Computed values

Calculations on tetragonal FeScGeH (P4/nmm) with r²SCAN yield an E above hull of 0.0 meV atom⁻¹, a cohesive energy (E_coh) of 4.28 eV/atom, a DOS(E_F) of 0.34 per eV per atom, an unrenormalised electronic heat capacity coefficient of 3.24 mJ/(mol K²) and a ρ of 5.74 g/cc.
Calculations on Y8GaSb3Te4 (R-3m) with r²SCAN+rVV10 yield an E above hull of 4 meV atom⁻¹, a cohesive energy (E_coh) of 4.97 eV/atom, a DOS(E_F) of 0.26 per eV per atom, an unrenormalised electronic heat capacity coefficient of 9.8 mJ/(mol K²), a ρ of 5.92 g/cc and a heat of formation with spin-orbit effects included of -1.450 eV/atom.
With r²SCAN, we obtain for tetragonal Ti-Nb-Rh-Ir compound TiNbRhIr (I-4m2) an E above hull of 93 meV atom⁻¹, a cohesive energy (E_coh) of 6.58 eV/atom, a DOS(E_F) of 0.91 per eV per atom, an unrenormalised electronic heat capacity coefficient of 8.56 mJ/(mol K²), a ρ of 11.78 g/cc and a heat of formation with spin-orbit effects included of -0.657 eV/atom.
With r²SCAN, we obtain for rhombohedral Sc-Ni-Au compound ScNi8Au3 (R3m) an E above hull of 119 meV atom⁻¹, a cohesive energy (E_coh) of 4.41 eV/atom, a DOS(E_F) of 0.69 per eV per atom, an unrenormalised electronic heat capacity coefficient of 19.6 mJ/(mol K²), a ρ of 11.93 g/cc and a heat of formation with spin-orbit effects included of -0.123 eV/atom.
With r²SCAN, we obtain for tetragonal W-Cr compound W4Cr (I4/m) an E above hull of 104 meV atom⁻¹, a cohesive energy (E_coh) of 6.97 eV/atom, a DOS(E_F) of 0.46 per eV per atom, an unrenormalised electronic heat capacity coefficient of 5.35 mJ/(mol K²), a ρ of 17.33 g/cc and a heat of formation with spin-orbit effects included of 0.111 eV/atom.
With r²SCAN, we obtain for monoclinic lithium cerium thorium selenide Li3CeTh2Se6 (C2/m) an E above hull of 72 meV atom⁻¹, a cohesive energy (E_coh) of 4.74 eV/atom, a DOS(E_F) of 0.62 per eV per atom, an unrenormalised electronic heat capacity coefficient of 17.4 mJ/(mol K²), a ρ of 6.17 g/cc and a heat of formation with spin-orbit effects included of -1.755 eV/atom.
Calculations on YAuSi (P63/mmc) with r²SCAN yield an E above hull of 0.0 meV atom⁻¹, a cohesive energy (E_coh) of 4.99 eV/atom, a DOS(E_F) of 0.44 per eV per atom, an unrenormalised electronic heat capacity coefficient of 3.09 mJ/(mol K²), a ρ of 8.40 g/cc and a heat of formation with spin-orbit effects included of -0.951 eV/atom.
Calculations on LaGaBi2 (P6/mmm) with r²SCAN+rVV10 yield an E above hull of 0.0 meV atom⁻¹, a cohesive energy (E_coh) of 3.78 eV/atom, a DOS(E_F) of 0.26 per eV per atom, an unrenormalised electronic heat capacity coefficient of 2.48 mJ/(mol K²), a ρ of 8.90 g/cc and a heat of formation with spin-orbit effects included of -0.688 eV/atom.
With r²SCAN, we obtain for orthorhombic Sc-Fe-In compound ScFeIn2 (Cmcm) an E above hull of 208 meV atom⁻¹, a cohesive energy (E_coh) of 3.51 eV/atom, a DOS(E_F) of 0.54 per eV per atom, an unrenormalised electronic heat capacity coefficient of 5.12 mJ/(mol K²) and a ρ of 6.85 g/cc.
Calculations on orthorhombic Ca-Au-In compound Ca4Au10In3 (Cmce) with r²SCAN yield an E above hull of 0.0 meV atom⁻¹, a cohesive energy (E_coh) of 3.60 eV/atom, a DOS(E_F) of 0.29 per eV per atom, an unrenormalised electronic heat capacity coefficient of 11.7 mJ/(mol K²), a ρ of 11.54 g/cc and a heat of formation with spin-orbit effects included of -0.667 eV/atom.
With r²SCAN+rVV10, we obtain for trigonal indium chromium telluride InCrTe2 (P-3m1) an E above hull of 63 meV atom⁻¹, a cohesive energy (E_coh) of 3.21 eV/atom, a DOS(E_F) of 0.32 per eV per atom, an unrenormalised electronic heat capacity coefficient of 3.04 mJ/(mol K²), a ρ of 6.37 g/cc and a heat of formation with spin-orbit effects included of -0.348 eV/atom.
With r²SCAN+rVV10, we obtain for rhombohedral Ba-Hf-Bi compound BaHfBi2 (R-3m) an E above hull of 13 meV atom⁻¹, a cohesive energy (E_coh) of 4.18 eV/atom, a DOS(E_F) of 0.18 per eV per atom, an unrenormalised electronic heat capacity coefficient of 1.68 mJ/(mol K²), a ρ of 9.05 g/cc and a heat of formation with spin-orbit effects included of -0.678 eV/atom.
Calculations on orthorhombic La2Ge2Bi (Cmmm) with r²SCAN+rVV10 yield an E above hull of 56 meV atom⁻¹, a cohesive energy (E_coh) of 4.76 eV/atom, a DOS(E_F) of 0.38 per eV per atom, an unrenormalised electronic heat capacity coefficient of 4.45 mJ/(mol K²), a ρ of 7.78 g/cc and a heat of formation with spin-orbit effects included of -0.931 eV/atom.
With r²SCAN, we obtain for orthorhombic Ce-Y-Ga compound CeYGa3 (Cmcm) an E above hull of 0.0 meV atom⁻¹, a cohesive energy (E_coh) of 4.07 eV/atom, a DOS(E_F) of 0.56 per eV per atom, an unrenormalised electronic heat capacity coefficient of 6.60 mJ/(mol K²) and a ρ of 6.24 g/cc.
Calculations on hexagonal nickel boride Ni7B3 (P6_3mc) with r²SCAN yield an E above hull of 15 meV atom⁻¹, a cohesive energy (E_coh) of 5.37 eV/atom, a DOS(E_F) of 0.48 per eV per atom, an unrenormalised electronic heat capacity coefficient of 11.4 mJ/(mol K²) and a ρ of 8.23 g/cc.
With r²SCAN, we obtain for tetragonal ordered Ba0.5Sr0.5RhSn (P4mm) an E above hull of 29 meV atom⁻¹, a cohesive energy (E_coh) of 4.20 eV/atom, a DOS(E_F) of 0.92 per eV per atom, an unrenormalised electronic heat capacity coefficient of 6.48 mJ/(mol K²), a ρ of 6.67 g/cc and a heat of formation with spin-orbit effects included of -0.656 eV/atom.